Simulation summary

We ran PBEsol+DMFT on Cu₂FeNi in P4mm, no. 99 and found that its computed band gap is 0.00 eV. When BiGaGeO₅ in C2/c, no. 15 is calculated with r2SCAN (remark: without LO-TO splitting), the maximum zone-center phonon frequency (no LO-TO splitting) is 807 cm^-1. When AgCrS₄Ti in I2₁2₁2₁, no. 24 is calculated with r2SCAN, the S 3p electron count per atom (filled states) is 4.7 and the band center ε_3p − E_VBM of occupied S states is -3.43 eV. We ran rSCAN on AlScSn in Cmcm, no. 63 and found that its DOS within ~0.2 eV of EF is 0.387 states/eV per atom.